DFT results

- MgGeP2 (I-42d): derived from DFT (r2SCAN) r2SCAN mean-field band gap underlying one-shot GW 1.74 eV